r2SCAN+rVV10 predicts that Sc2O3-Al2O3-SiO2 glass (22 mol% Al2O3 and 12.2 mol% Sc2O3, balance SiO2) (remark: a learned potential made the glass) has a dens. of 2.78 g/cm³.

WC predicts that Li2MgSiS2Te2 (C2) has a computed lowest direct band-gap energy E_dir of 2.240 eV.

r2SCAN with spin–orbit coupling gives negative charge carriers (e⁻) in CaSeF6 (R-3) a thermopower at 300 K for a doping level of 1e+18 cm⁻³ of -718 μV/K, a thermopower at 300 K for a doping level of 1e+19 cm⁻³ of -520 μV/K, a thermopower at 300 K for a doping level of 1e+20 cm⁻³ of -325 μV/K and a thermopower at 300 K for a doping level of 1e+21 cm⁻³ of -150 μV/K.

DFT (r2SCAN) predicts that zirconium diphosphate (Pa-3) has an average ion-clamped dielectric constant of 2.74.